Ag3CN3O6S (P-1, No. 2) | r2SCAN meta-GGA | elastic constant (C11) 37.2 GPa | elastic constant (C12) 28.4 GPa | elastic constant (C13) 28.9 GPa | elastic constant (C22) 40.9 GPa | elastic constant (C23) 33.8 GPa | elastic constant (C33) 62.2 GPa
CdHK2S4Sb (010) (P-1, No. 2), top layer K, then K and S | r2SCAN+rVV10 | surface energy 0.27 J/m2
Cs2O2Pt (I4/mmm, No. 139) | r2SCAN + SOC (remark: may be wrong, to judge by measurements) | magnetic anisotropy constant -46.6 MJ/m³ | magnetic anisotropy energy -39 meV per magnetic atom
BiCaLaO6Sr (Pc, No. 7) | r2SCAN meta-GGA | electrons per atom (filled shells, La 5d) 1.2 | band centre from the valence band top (filled shells, La 5d) -1.78 eV | electrons per atom (filled shells, La 4f) 0.2 | band centre from the valence band top (filled shells, La 4f) -1.03 eV | electrons per atom (filled shells, Bi 6s) 1.0 | band centre from the valence band top (filled shells, Bi 6s) -7.98 eV